formula, space group, theory, V/N [A^3/atom]
tetragonal V5CrFe4, No. 123, r2SCAN meta-GGA, 13